| Compound | Symmetry | Theory | Remark | Result |
|---|---|---|---|---|
| NiAl5 | P4/mmm | r²SCAN | - | E above hull 65 meV per atom; cohesive energy (E_coh) 3.98 eV/atom; electronic density of states at the Fermi level N(EF) 0.32 per eV per atom; bare Sommerfeld coefficient 4.56 mJ/(mol K²); density 3.68 g/cc |
| Cs3Na2HgF9 | P-3m1 | r²SCAN | - | E above hull 10 meV per atom; cohesive energy (E_coh) 3.21 eV/atom; electronic density of states at the Fermi level N(EF) 0.61 per eV per atom; bare Sommerfeld coefficient 21.4 mJ/(mol K²); density 4.97 g/cc; ΔEf with SOC -2.375 eV/atom |
| Ti4Co3Ni | R-3m | r²SCAN | - | E above hull 25 meV per atom; cohesive energy (E_coh) 5.08 eV/atom; electronic density of states at the Fermi level N(EF) 0.61 per eV per atom; bare Sommerfeld coefficient 11.52 mJ/(mol K²); density 6.62 g/cc |
| Cr2Mn5N2 | C2/m | r²SCAN | - | E above hull 76 meV per atom; cohesive energy (E_coh) 3.94 eV/atom; electronic density of states at the Fermi level N(EF) 0.54 per eV per atom; bare Sommerfeld coefficient 11.52 mJ/(mol K²); density 6.10 g/cc |
| Ta4MnSi | P4/mcc | r²SCAN | - | E above hull 92 meV per atom; cohesive energy (E_coh) 6.89 eV/atom; electronic density of states at the Fermi level N(EF) 0.79 per eV per atom; bare Sommerfeld coefficient 11.10 mJ/(mol K²); density 13.76 g/cc; ΔEf with SOC -0.284 eV/atom |
| Fe4NiGe2 | R-3m | r²SCAN | - | E above hull 66 meV per atom; cohesive energy (E_coh) 4.50 eV/atom; electronic density of states at the Fermi level N(EF) 0.34 per eV per atom; bare Sommerfeld coefficient 5.67 mJ/(mol K²); density 8.32 g/cc |
| Ti9O2N4 | P-3c1 | r²SCAN | - | E above hull 42 meV per atom; cohesive energy (E_coh) 6.31 eV/atom; electronic density of states at the Fermi level N(EF) 0.42 per eV per atom; bare Sommerfeld coefficient 14.8 mJ/(mol K²); density 5.17 g/cc |
| RhCuAgZn | F-43m | r²SCAN | - | E above hull 108 meV per atom; cohesive energy (E_coh) 3.53 eV/atom; electronic density of states at the Fermi level N(EF) 0.23 per eV per atom; bare Sommerfeld coefficient 2.20 mJ/(mol K²); density 10.25 g/cc |
| Co2RhIr | I-4m2 | r²SCAN | - | E above hull 81 meV per atom; cohesive energy (E_coh) 5.44 eV/atom; electronic density of states at the Fermi level N(EF) 1.14 per eV per atom; bare Sommerfeld coefficient 10.72 mJ/(mol K²); density 13.62 g/cc; ΔEf with SOC 0.055 eV/atom |
| Co13Pt3 | P-6m2 | r²SCAN | - | E above hull 40 meV per atom; cohesive energy (E_coh) 4.95 eV/atom; electronic density of states at the Fermi level N(EF) 0.82 per eV per atom; bare Sommerfeld coefficient 31.0 mJ/(mol K²); density 11.95 g/cc; ΔEf with SOC -0.046 eV/atom |
| SrRhPt2Ga4 | R-3m | r²SCAN | - | E above hull 100 meV per atom; cohesive energy (E_coh) 4.46 eV/atom; electronic density of states at the Fermi level N(EF) 0.48 per eV per atom; bare Sommerfeld coefficient 9.04 mJ/(mol K²); density 9.73 g/cc; ΔEf with SOC -0.702 eV/atom |
| PmTbIn2Te4 | P2/m | r2SCAN+rVV10 | 4f levels left out | E above hull 28 meV per atom; electronic density of states at the Fermi level N(EF) 0.03 per eV per atom; bare Sommerfeld coefficient 0.48 mJ/(mol K²); density 6.40 g/cc; ΔEf with SOC -1.134 eV/atom |
| MgTi2Pd3 | P4/mmm | r²SCAN | - | E above hull 12 meV per atom; cohesive energy (E_coh) 4.49 eV/atom; electronic density of states at the Fermi level N(EF) 0.71 per eV per atom; bare Sommerfeld coefficient 10.08 mJ/(mol K²); density 7.82 g/cc |
| Eu3Pd4As4 | Pmmm | r²SCAN | - | E above hull 0.0 meV per atom; cohesive energy (E_coh) 4.17 eV/atom; electronic density of states at the Fermi level N(EF) 0.69 per eV per atom; bare Sommerfeld coefficient 17.8 mJ/(mol K²); density 8.58 g/cc |
| ScCo3Si2 | P6/mmm | r²SCAN | - | E above hull 32 meV per atom; cohesive energy (E_coh) 5.16 eV/atom; electronic density of states at the Fermi level N(EF) 0.41 per eV per atom; bare Sommerfeld coefficient 5.82 mJ/(mol K²); density 6.12 g/cc |
| Hf3WAl8 | R3m | r²SCAN | - | E above hull 92 meV per atom; cohesive energy (E_coh) 4.99 eV/atom; electronic density of states at the Fermi level N(EF) 0.38 per eV per atom; bare Sommerfeld coefficient 10.7 mJ/(mol K²); density 7.89 g/cc; ΔEf with SOC -0.335 eV/atom |